Calculated properties

According to r²SCAN, the Ta-Au compound TaAu (P4/nmm) has an unscreened intraband plasma energy of 6.49 eV, a smallest principal Drude plasma energy ħω_p of 5.14 eV, a first (lowest) plasmon energy of 13.79 eV, an αs (opaque sample) of 37 %, a visible light transmittance of a 10 nm film of 17 % and a width of the hyperbolic region of 0.00 eV.